Calculated properties

With r2SCAN meta-GGA, we obtain for Ta 4f core-level photoemission in aeschynite-type calcium metatantalate (reference: tantalum, in space group 229) an EB referred to the valence-band maximum (VBM) of 23.24 eV, a XPS chemical shift of 1.64 eV, an initial-state term of the binding energy shift ΔEB of -0.21 eV and a final-state relaxation component of ΔBE of 1.85 eV.
With DFT (PBEsol), we obtain for Li₂SiSe₃ (Imm2, no. 44) a minimum optical phonon frequency ω_min at the Γ point (imaginary modes negative) of 45.15 cm-1.
Calculations on BaPbZr₂O₆ (Imm2, no. 44) with HSE06 hybrid DFT yield a calculated band gap Eg of 4.75 eV.
Calculations on a nitrogen monovacancy in spinel tin nitride (in equilibrium with the host's decomposition products) with r2SCAN with HSE06 band edges yield a defect formation energy at mid-gap of 0.56 eV.